BiInF6 (bismuth indium fluoride) in P3, #143 | r2SCAN | unit cell volume: 395.4 Å³ | number of atoms in the cell: 24
Ba2SrSnO (barium strontium tin oxide) in P4/mmm, #123 | vdW-DF-cx | cell volume: 149.6 Å³ | number of atoms in the cell: 5 | volume per atom: 29.93 Å³
Cd2STe in P3m1 | MACE-MPA-0 (machine-learned potential) | volume of the unit cell: 125.9 Å³ | number of atoms in the cell: 4
Sn3Ge2Si in P3m1 | PBEsol | cell volume (12 atoms): 337.0 Å³
Ga2AlP3 in P3m1 | PBE+D3(BJ) | cell volume: 246.4 Å³ | number of formula units Z: 2
La2PbZrO6 in R3 | PBEsol | unit cell volume (hexagonal axes): 479.6 Å³ | number of atoms in the cell: 30
SnNH3ICl in P-1, #2 | rev-vdW-DF2 | cell volume (14 atoms): 269.5 Å³
Ag4CaSrGe2S8 in P222, #16 | r2SCAN | cell volume V: 354.8 Å³ | number of formula units Z: 1
Cs2CdVBr6 (cesium cadmium vanadium bromide) in Fm-3m, #225 | r2SCAN+U+rVV10 | unit cell volume (Z = 4): 1264 Å³
AlPO3Se in P1 | vdW-DF3-opt2 | cell volume V: 105.5 Å³ | number of formula units Z: 1
Ga4SiGeS2 in I-4, #82 | GAM | unit cell volume: 377.6 Å³ | number of atoms in the cell: 16
PbAs2O6 in P-31m, #162 | PBEsol | unit cell volume: 115.2 Å³ | number of atoms in the cell: 9
Ni2AsBi in P-6m2, #187 | PBEsol | unit cell volume: 65.51 Å³ | number of formula units Z: 1
LuTaO4 (lutetium tantalum oxide) in I41/amd, #141 | PBE | unit cell volume: 346.8 Å³ | number of formula units Z: 4
LiPd4InGe (lithium palladium indium germanide) in P4/mmm, #123 | r2SCAN | cell volume: 111.3 Å³ | number of atoms in the cell: 7
Mn-Ni-Zn compound MnNi5Zn6 in Immm, #71 | r2SCAN | volume of the unit cell (24 atoms): 287.1 Å³